Crystal & Symmetry & Method & Result \\
\hline
La2MgMnO6 & R-3 & r2SCAN+U & C$_{V}$,m at 50 K 32 J/(mol K); C$_{V}$,m at 100 K 80 J/(mol K); C$_{V}$,m at 200 K 155 J/(mol K); C$_{V}$,m at 298 K 194 J/(mol K); C$_{V}$,m at 600 K 233 J/(mol K); C$_{V}$,m at 1000 K 243 J/(mol K) \\
C$_{8}$H$_{10}$N$_{4}$O$_{2}$ & P2$_{1}$/c, #14 & r2SCAN+rVV10 & C$_{V}$,m at 50 K 38 J/(mol K); C$_{V}$,m at 100 K 82 J/(mol K); C$_{V}$,m at 200 K 156 J/(mol K); C$_{V}$,m at 298 K 223 J/(mol K); C$_{V}$,m at 600 K 370 J/(mol K); C$_{V}$,m at 1000 K 463 J/(mol K) \\
Ba$_{2}$Pb$_{2}$TaNb$_{3}$O$_{12}$ & I4mm, #107 & PBEsol+DMFT & Sommerfeld coefficient 21.54 mJ/(mol K²) \\
Y$_{4}$CoAt$_{5}$ & C2/m, #12 & r2SCAN+rVV10 & ΔE$_{hull}$ 2 meV atom⁻¹; N(E$_{F}$) 0.23 per eV per atom; bare electronic specific heat coefficient γ 5.5 mJ/(mol K²); density 6.99 g/cm³; spin-orbit-corrected formation energy per atom -0.880 eV atom⁻¹ \\